[r2SCAN] ordered Mg0.5Zn4.5Cu (space group P6/mmm, #191): elastic constant C11 = 187 GPa, elastic constant C12 = 73.3 GPa, elastic constant C13 = 51.0 GPa, elastic constant C33 = 115 GPa, elastic constant C44 = 25.7 GPa
[r2SCAN] MgZr3C2 (space group P63/mmc, #194): density ρ = 5.18 g/cm^3, signed distance to the hull of all other phases (positive above) = 21 meV atom⁻¹, E_coh = 6.38 eV per atom, density of states at the Fermi energy = 0.46 per eV per atom
[rev-vdW-DF2] Hf2MoS6 (space group R-3, #148), 2 GPa: spin polarization ratio near the Fermi energy = 28.62 %, largest single-site spin moment (m_max) = 0.916 Bohr magnetons
[Boltzmann equation in r²SCAN, with Al's mass set to 150] chalcopyrite copper aluminium disulphide (space group I-42d, #122), temperature: 300, mass of: Al, mass: 150.0: average lattice thermal conductivity at 300 K (BTE, r2SCAN) with the atomic mass of one element changed = 13.12 W/(m K), lattice thermal conductivity along the most conductive direction at 300 K (BTE, r2SCAN, atomic mass of one element changed) = 14.19 W/(m K), smallest principal component of the lattice thermal conductivity tensor at 300 K from the Boltzmann transport equation with r²SCAN and a modified mass for one element = 12.59 W/(m K), κ_lat anisotropy ratio (max/min) at 300 K from the r2SCAN phonon BTE with mass substitution on a single element = 1.13, κ_lat (avg., isotopically pure, 300 K, r2SCAN-BTE, mass of one element modified) = 13.18 W/(m K), mean fractional linewidth ⟨Γ/ω⟩ at T = 300 K from the phonon BTE (r2SCAN, one element assigned a different mass) = 1.14 %
[LDA] ordered Ba1.5Sr0.5CuO3 (space group C2, #5) (remark: doubtful: a missing or small moment may come from starting with too little spin, or none): calculated band gap = 0.2 eV
[optPBE-vdW] PdNi3Si4 (space group Amm2), +2% biaxial strain in the (100) plane: density of states within about 0.2 eV of the Fermi energy = 0.313 states/eV per atom, E_strain = 5.063 meV atom⁻¹, average in-plane normal stress (+ tensile, − compressive) = 2.582 GPa
[PBEsol] Co2PtNi2 (space group C2/m, #12), (001)-oriented surface, film 12.1 angstroms in thickness: density of states within about 0.2 eV of the Fermi energy = 1.283 states/eV per atom, spin polarization ratio near the Fermi energy = -72.68 %, largest single-site spin moment (m_max) = 2.028 Bohr magnetons
[r2SCAN] CuBSeS (space group Cc, #9): lattice dilation term of the bandgap temperature coefficient at 300 K = 0.07 meV/K, zero-point lattice expansion (ZPLE) contribution to the band gap ZPR = 24 meV, implicit (lattice dilation) shift of Eg at 300 K from its static-lattice value = 37 meV
[r²SCAN+rVV10 shifted to the HSE06 gap] Cs10O3Br4 (space group I4/mmm, #139): long-wavelength refractive index = 1.71, electronic contribution to the dielectric constant = 2.93, index of refraction at 589 nm = 1.75, birefringence Δn at long wavelengths = 0.029, birefringence Δn at 589 nm = 0.051, absorption threshold for vertical transitions at α = 1 μm⁻¹ = 3.25 eV
[r²SCAN+rVV10 with HSE06 band edges] Ba3TiS5 (space group I4/mcm, #140), substitutional Ta impurity at the Ti site (remark: further charges may be stable): unpaired electron count at charge +1 = 0.00, unpaired electron count at charge 0 = 1
[PBEsol] Rb2NaHoF6 (space group I4/m, #87): largest single-site spin moment (m_max) = 3.857 Bohr magnetons
[r²SCAN+D3(BJ)] cinnabar (HgS) (space group P3221): cell parameter along the c axis = 9.556 Å, density ρ = 8.000 g/cm^3, avg. NN distance rNN = 2.388 Å, shortest S–neighbor distance in the first coordination shell = 2.388 Å, longest S–neighbour distance in the first coordination sphere = 2.388 Å [lab value: a = 4.149, c = 9.495 Å (α, cinnabar), density 8.2 g/cm³ (cinnabar)]
[r2SCAN] Ga4NbO8 (space group C2/m, #12): elastic constant C11 = 207 GPa, elastic constant C12 = 139 GPa, elastic constant C13 = 113 GPa, elastic constant C22 = 319 GPa, elastic constant C23 = 101 GPa, elastic constant C33 = 323 GPa
[r2SCAN] CaHg4F12 (space group I4/mmm, #139): average Bader charge of Ca = 1.71 e, average Bader charge of Hg = 1.52 e, average Bader charge of F = -0.65 e
[r2SCAN] Ba3SrTa2O9 (space group P-3m1), Re substituting for Ta, 1 in 4: total spin magnetic moment of the cell = 2 Bohr magnetons
[r2SCAN] Cu3MnS4 (space group Pmn21): atomic volume = 18 Å3/atom